First-principles data

[r2SCAN+rVV10] Ru(0001) coating on Si-ended W5Si3(110) (W5Si3 structure): metal–substrate distance = 1.66 angstrom
[r2SCAN+rVV10] Tl(0001) coating on LiNbO3(11−20) (lithium niobate structure): metal–substrate distance = 2.50 angstrom
[r2SCAN+rVV10] Cu3Au(111) coating on SrO-ended SrTiO3(001) (cubic perovskite structure): metal–substrate distance = 2.55 angstrom
[r2SCAN+rVV10] Cu(111) coating on Ca-ended CaTiO3(010) (orthorhombic perovskite structure): metal–substrate distance = 2.34 angstrom
[r2SCAN+rVV10] Na(110) coating on ZrO2(210) (polar orthorhombic hafnia structure): metal–substrate distance = 1.56 angstrom
[r2SCAN+rVV10] W(110) coating on In2O3(110) (bixbyite structure): metal–substrate distance = 1.31 angstrom
[r2SCAN+rVV10] Sn(100) coating on SrF2(110) (fluorite structure): metal–substrate distance = 2.50 angstrom
[r2SCAN+rVV10] TaN(100)/1L PtS2 contact (remark: the sheet didn't stay whole): interlayer spacing at the contact = 2.45 angstrom, work function Φ of the contact = 3.11 eV, vacuum level change (sheet-covered minus bare surface) = 2.06 eV
[r2SCAN+rVV10] TiN(001) on Zr-ended SrZrO3(010) (orthorhombic perovskite structure): metal–substrate distance = 2.11 angstrom
[r2SCAN+rVV10] Au(001) coating on SrO-ended SrTiO3(001) (cubic perovskite structure): metal–substrate distance = 2.61 angstrom
[r2SCAN+rVV10] Re(0001) coating on LaGaO3(010) (orthorhombic perovskite structure) (remark: the interface didn't stay intact): metal–substrate distance = 1.44 angstrom
[r2SCAN+rVV10] Mo(110) coating on CaTiO3(100) (orthorhombic perovskite structure): metal–substrate distance = 1.45 angstrom